| Compound | Symmetry | Method | Field gradient Vzz (Zn) [×10²¹ V/m²] | Field gradient's asymmetry (Zn) | Quadrupole coupling size (Zn) [MHz] | Highest NQR line (Zn) [MHz] |
|---|---|---|---|---|---|---|
| Pd4Zn | Fdd2 | r2SCAN | 1.03 | 0.16 | 3.04 | 0.906 |